First-principles data

According to r²SCAN, Sr2Pd4InGe3 (P-4m2, No. 115) has a reflectance at 450 nm of 49 %, a reflectance at 550 nm of 69 %, a reflectance at 633 nm of 72 % and a reflectance at 650 nm of 72 %.

According to r²SCAN, Au4Zn8Ga (Pmm2, No. 25) has a reflectance at 450 nm of 65 %, a reflectance at 550 nm of 74 %, a reflectance at 633 nm of 73 % and a reflectance at 650 nm of 73 %.

At the r²SCAN level, La6IrGe2 (P-62m, No. 189) shows a reflectance at 450 nm of 47 %, a reflectance at 550 nm of 50 %, a reflectance at 633 nm of 53 % and a reflectance at 650 nm of 54 %.

According to r²SCAN, HfTaSi (I4/mmm, No. 139) has a reflectance at 450 nm of 50 %, a reflectance at 550 nm of 52 %, a reflectance at 633 nm of 53 % and a reflectance at 650 nm of 54 %.